[r2SCAN+D3] bixbyite In2O3 (Ia-3): isotropic shear modulus = 64.8 GPa, isotropic Young's modulus = 173 GPa, isotropic Poisson's ratio = 0.333, elastic constant C11 = 257 GPa, elastic constant C12 = 131 GPa, elastic constant C13 = 131 GPa [experiment: In2O3 (phase not stated): Young's modulus = 160.03 GPa (film, 298 K, crystallised by plasma bombardment at -800 V bias, on glass, 30 nm indentation depth, nanoindentation)]
[r²SCAN] AgIr2Mg8 (C2/m): states at the Fermi level = 0.33 per eV per atom
[r²SCAN] Ca2ZnP2 (P63/mmc): electron mass (in the ab plane) = 0.69 m_e, electron mass (along c) = 0.25 m_e
[r²SCAN] Os2PdO6 (Immm): density = 9.39 g/cm³, energy above competing phases = 40 meV/atom, cohesive energy = 5.09 eV/atom